Simulation summary

rhombohedral Nb2CuC [#166]
functional: SevenNet-0 (machine-learned potential)
conventional cell volume (hexagonal axes): 169.9 Å³
number of atoms in the cell: 12

hexagonal CaZrB4 [#191]
functional: r²SCAN
unit cell volume: 67.32 Å³
number of atoms in the cell: 6

trigonal CoCuW2P4 [#164]
functional: r2SCAN+rVV10
unit cell volume (Z = 1): 109.0 Å³

tetragonal Sc5Co4Cu [#123]
functional: r²SCAN
unit cell volume: 153.1 Å³
number of atoms in the cell: 10
volume per atom: 15.31 Å³

monoclinic Zr5Ge3B [#12]
functional: r²SCAN
volume of the unit cell: 669.6 Å³
number of atoms in the cell: 36
volume per atom: 18.60 Å³

rhombohedral NbZrCN [#160]
functional: PBEsol
unit cell volume (hexagonal axes, Z = 3): 138.5 Å³

trigonal NaZrMnH6 [#156]
functional: r²SCAN
cell volume V: 83.43 Å³
number of formula units Z: 1

ilmenite sodium metabismuthate [#148]
functional: r2SCAN+D3
unit cell volume (hexagonal axes): 421.8 Å³
number of atoms in the cell: 30

perovskite YbFO
functional: r²SCAN
unit cell volume (20 atoms): 218.8 Å³

rhombohedral Sc3ZrAl8 [#160]
functional: r²SCAN
volume of the unit cell (hexagonal axes, Z = 3): 642.6 Å³

tetragonal MoGeAs [#129]
functional: PBEsol
cell volume V: 95.57 Å³
number of atoms in the cell: 6

Ru3CuAl2 [P-3m1]
functional: r²SCAN
cell volume (Z = 1): 78.32 Å³
volume per atom: 13.05 Å³

cubic MgGa3O [#221]
functional: PBEsol
conventional cell volume: 86.58 Å³
number of formula units Z: 1
volume per atom: 17.32 Å³

triclinic Cu16Zn8Sn7RuSe24S8 [#1]
functional: r²SCAN
volume of the conventional unit cell (64 atoms): 1407 Å³

tetragonal Sr2Ag3InGa4 [#115]
functional: r²SCAN
unit cell volume (10 atoms): 223.5 Å³

orthorhombic BaSrTi2O6 (BST 50/50) [#38]
functional: PET-MAD-S 1.6 (machine-learned potential)
unit-cell volume: 249.2 Å³
number of atoms in the cell: 20

orthorhombic Sc3WRe5 [#74]
functional: r²SCAN
conventional cell volume (Z = 4): 624.6 Å³
volume per atom: 17.35 Å³

rhombohedral ZnInPTe [#160]
functional: r2SCANh
cell volume V (hexagonal axes): 323.6 Å³
number of formula units Z: 3

orthorhombic CsHg2TlTe4 [#23]
functional: r²SCAN
unit cell volume (Z = 2): 677.5 Å³

tetragonal LaRh2Ga2 [#129]
functional: PET-OMat-S (machine-learned potential)
unit cell volume (10 atoms): 192.5 Å³

monoclinic InAl3N2As2 [#8]
functional: r²SCAN
volume of the conventional unit cell: 277.0 Å³
number of atoms in the cell: 16

EuPdGe3 [I4mm]
functional: MACE-MPA-0 (machine-learned potential)
cell volume (Z = 2): 208.2 Å³

CeO2 [I41/amd]
functional: r²SCAN
cell volume V (Z = 4): 215.4 Å³

monoclinic In3Te4Br [#9]
functional: r2SCAN+rVV10
conventional cell volume: 1162 Å³
number of formula units Z: 4
volume per atom: 36.31 Å³